compound  symmetry  theory  result
Rb2CuTaS4  Fddd  DFT-r2SCAN  density ρ 3.97 g/cm^3; decomposition energy (negative if stable) 6 meV atom⁻¹; cohesive energy 4.42 eV atom⁻¹
(PBr3)(P4O9)  No. 160  r2SCAN+D3  density ρ 2.67 g/cm^3
PtSn4  No. 68  DFT-r2SCAN  density ρ 9.29 g/cm^3; decomposition energy (negative if stable) 43 meV atom⁻¹; cohesive energy 3.96 eV atom⁻¹; total density of states (TDOS) at EF 0.29 per eV per atom
Li2PtS2  No. 71  r2SCAN+rVV10  density ρ 5.04 g/cm^3; decomposition energy (negative if stable) 137 meV atom⁻¹; cohesive energy 4.08 eV atom⁻¹
Zr2VAs2  No. 129  DFT-PBEsol  density ρ 7.30 g/cm^3; total density of states (TDOS) at EF 0.41 per eV per atom
HfMn2Si2  I4/mmm  DFT-r2SCAN  density ρ 8.06 g/cm^3; cohesive energy 4.99 eV atom⁻¹; total density of states (TDOS) at EF 0.384 per eV per atom
KAcNb2O7  No. 9  DFT-r2SCAN  density ρ 6.16 g/cm^3; cohesive energy 6.48 eV atom⁻¹
NbWSi  Pnma  DFT-PBE  density ρ 10.74 g/cm^3; decomposition energy (negative if stable) 24 meV atom⁻¹; cohesive energy 7.06 eV atom⁻¹; total density of states (TDOS) at EF 0.64 per eV per atom
WPo3O9  No. 148  r2SCAN+rVV10  density ρ 8.99 g/cm^3; decomposition energy (negative if stable) 39 meV atom⁻¹; cohesive energy 4.66 eV atom⁻¹
half-Heusler MgPtSn  -  DFT-r2SCAN  density ρ 8.99 g/cm^3; cohesive energy 4.28 eV atom⁻¹; total density of states (TDOS) at EF 0.41 per eV per atom
cubic perovskite cesium germanium bromide  -  DFT-r2SCAN  density ρ 4.34 g/cm^3; cohesive energy 2.93 eV atom⁻¹
thortveitite-type cadmium pyroarsenate  -  DFT-r2SCAN  density ρ 5.34 g/cm^3; decomposition energy (negative if stable) 7 meV atom⁻¹; cohesive energy 3.94 eV atom⁻¹
HfNi4Pt  F-43m  DFT-r2SCAN  density ρ 13.40 g/cm^3; cohesive energy 5.63 eV atom⁻¹; total density of states (TDOS) at EF 0.63 per eV per atom
VFeCoSi  F-43m  DFT-r2SCAN  density ρ 7.27 g/cm^3; decomposition energy (negative if stable) 32 meV atom⁻¹; cohesive energy 5.10 eV atom⁻¹; total density of states (TDOS) at EF 0.29 per eV per atom
Ba2NiF6  No. 139  r2SCAN+U  density ρ 5.54 g/cm^3; decomposition energy (negative if stable) 0 meV atom⁻¹
ThMn2Si2  No. 139  DFT-r2SCAN  density ρ 7.49 g/cm^3; decomposition energy (negative if stable) -110 meV atom⁻¹; cohesive energy 4.98 eV atom⁻¹; total density of states (TDOS) at EF 0.36 per eV per atom